First-principles data

| Compound | Symmetry | Method | DOS(EF) (with SOC) [per eV per atom] |
|---|---|---|---|
| Cu2AuSiS4 | I-42m | DFT (r2SCAN) | 0.78 |
| tetragonal Ta-Pd-Pt compound TaPdPt₆ | P4/mmm | DFT (r2SCAN) | 0.93 |
| Pd2AgAu3 | P4/mmm | DFT (r2SCAN) | 0.40 |
| orthorhombic La₃Rh₂Pt₂Ge₄ (lanthanum rhodium platinum germanide) | Immm | DFT (r2SCAN) | 0.53 |